Computed values

crystal  symmetry  case  experiment  theory  result
TiTaC  P3m1, trigonal  -  -  BLYP+SOC  density of states N(E) averaged over approximately EF ± 0.2 eV 0.991 states/eV per atom; mean magnitude of the group velocity on the Fermi surface 2.555 10⁵ m/s
ZrAlC2  R-3m, rhombohedral  -  -  PBE  density of states N(E) averaged over approximately EF ± 0.2 eV 0.590 states/eV per atom; mean magnitude of the group velocity on the Fermi surface 4.374 10⁵ m/s
IrCuAl2  P-6m2  on the lattice of AgCuAl2  -  LDA  density of states N(E) averaged over approximately EF ± 0.2 eV 0.538 states/eV per atom
Al2MoZr3N2  P3m1, trigonal  at the lattice parameters of Ti3MoAl2N2  -  r2SCAN  density of states N(E) averaged over approximately EF ± 0.2 eV 0.342 states/eV per atom
alpha-Sc  -  -  -  PBE  density of states N(E) averaged over approximately EF ± 0.2 eV 2.004 states/eV per atom; mean magnitude of the group velocity on the Fermi surface 2.340 10⁵ m/s
body-centered cubic Nb  -  -  shear modulus = 38 GPa (bcc), Young's modulus = 103 GPa, C11 = 247 GPa (bcc), C12 = 135 GPa (single crystal, 300 K)  LDA  density of states N(E) averaged over approximately EF ± 0.2 eV 1.461 states/eV per atom; mean magnitude of the group velocity on the Fermi surface 5.775 10⁵ m/s; VRH shear modulus G 18.85 GPa; polycrystalline Young's modulus (Hill) 54.74 GPa; elastic stiffness coefficient c11 265.9 GPa; elastic stiffness coefficient c12 152.8 GPa
Au  -  (110) slab, ~13 Å thick, outermost Au replaced by Pt  -  r2SCAN  density of states N(E) averaged over approximately EF ± 0.2 eV 0.534 states/eV per atom
Cu3Al  P-6m2, hexagonal  -  -  RPBE  density of states N(E) averaged over approximately EF ± 0.2 eV 0.224 states/eV per atom; mean magnitude of the group velocity on the Fermi surface 8.634 10⁵ m/s
epsilon-Ti2N  P42/mnm, tetragonal  (001) in-plane biaxial strain of +2.4%  -  LDA  density of states N(E) averaged over approximately EF ± 0.2 eV 0.481 states/eV per atom; ΔE vs. the undeformed cell 20.27 meV/atom; mean in-plane stress σ∥ (positive = tensile) 10.89 GPa
Al2Cu  Immm  -  -  LDA  density of states N(E) averaged over approximately EF ± 0.2 eV 0.329 states/eV per atom; mean magnitude of the group velocity on the Fermi surface 11.05 10⁵ m/s
RhPt  I41/amd, tetragonal  -  -  PBE+SOC  density of states N(E) averaged over approximately EF ± 0.2 eV 1.631 states/eV per atom; mean magnitude of the group velocity on the Fermi surface 3.375 10⁵ m/s
ScNi  Pm-3m  at 4 GPa  -  r²SCAN+rVV10  density of states N(E) averaged over approximately EF ± 0.2 eV 0.598 states/eV per atom; mean magnitude of the group velocity on the Fermi surface 6.646 10⁵ m/s